First-principles data

Within PBEsol, with HSE06's band energies, Cd2SnSiP4 in I-4 is found to have an acoustic phonons' share of the holes' resistance, to the nearest 5% of 10 %, a momentum relaxation time of holes of 45 fs, a hole mobility along c, where the crystal is tetragonal, trigonal or hexagonal of 150 cm²/(V s), a hole mobility from full matrix elements, along the best axis of 150 cm²/(V s), a size of the Seebeck coefficient with 10¹⁸ holes per cm³, by that model of 470 μV/K and a holes' density-of-states mass on HSE06's bands of 0.85 mₑ.
Within PBEsol, with HSE06's band energies, CdGaAsS in R3m is found to have an acoustic phonons' share of the holes' resistance, to the nearest 5% of 0.00 %, a momentum relaxation time of holes of 60 fs, a hole mobility along c, where the crystal is tetragonal, trigonal or hexagonal of 59 cm²/(V s), a hole mobility from full matrix elements, along the best axis of 450 cm²/(V s), a holes' density-of-states mass on HSE06's bands of 0.37 mₑ and a weighted hole mobility, the mobility times the density-of-states mass to the power 3/2 of 73 cm²/(V s).